Boltzmann equation in the hybrid HSE06, with Co's mass set to 102.9 predicts that cobalt(III) oxide (Co₂O₃) (Pbcn, #60) (temperature: 300, mass of: Co, mass: 102.9) has a relative coherence contribution to the lattice thermal conductivity at room temperature (BTE, HSE06, mass of one element modified) of 0.46 %, a 4ph share of the total scattering rate of heat-carrying phonons at room temperature (HSE06 phonon BTE, mass substitution on one element) of 1.4 %, a median mean free path for heat conduction at room temperature from the phonon Boltzmann equation with HSE06 and a modified mass for one element of 122.7 nm, an a-axis lattice thermal conductivity at room temperature (BTE, HSE06, atomic mass of one element modified) of 48.99 W/(m K), a b-axis lattice thermal conductivity κ_lat at room temperature with mass substitution on one element (HSE06, phonon BTE) of 66.99 W/(m K) and a c-axis lattice thermal conductivity κl at room temperature from Boltzmann transport with the HSE06 hybrid functional and a modified mass for one element of 67.10 W/(m K).
Boltzmann equation in the hybrid HSE06, with Zn's mass set to 9 gives Zn₂Ge₅N₈ (Pmn2₁, #31) (temperature: 300, mass of: Zn, mass: 9.0) a relative coherence contribution to the lattice thermal conductivity at room temperature (BTE, HSE06, mass of one element modified) of 0.27 %, a 4ph share of the total scattering rate of heat-carrying phonons at room temperature (HSE06 phonon BTE, mass substitution on one element) of 1.7 %, a median mean free path for heat conduction at room temperature from the phonon Boltzmann equation with HSE06 and a modified mass for one element of 447.0 nm, an a-axis lattice thermal conductivity at room temperature (BTE, HSE06, atomic mass of one element modified) of 79.34 W/(m K), a b-axis lattice thermal conductivity κ_lat at room temperature with mass substitution on one element (HSE06, phonon BTE) of 49.47 W/(m K) and a c-axis lattice thermal conductivity κl at room temperature from Boltzmann transport with the HSE06 hybrid functional and a modified mass for one element of 91.80 W/(m K).
Boltzmann equation in the hybrid HSE06, with Zn's mass set to 24.3 predicts that Mg₂ZnS₃ (Cmc2₁, #36) (temperature: 300, grain: 20, mass of: Zn, mass: 24.3) has a relative coherence contribution to the lattice thermal conductivity at room temperature (BTE, HSE06, mass of one element modified) of 1.02 %, a 4ph share of the total scattering rate of heat-carrying phonons at room temperature (HSE06 phonon BTE, mass substitution on one element) of 14.2 %, a median mean free path for heat conduction at room temperature from the phonon Boltzmann equation with HSE06 and a modified mass for one element of 83.7 nm, an a-axis lattice thermal conductivity at room temperature (BTE, HSE06, atomic mass of one element modified) of 26.83 W/(m K), a b-axis lattice thermal conductivity κ_lat at room temperature with mass substitution on one element (HSE06, phonon BTE) of 28.82 W/(m K) and a c-axis lattice thermal conductivity κl at room temperature from Boltzmann transport with the HSE06 hybrid functional and a modified mass for one element of 28.84 W/(m K).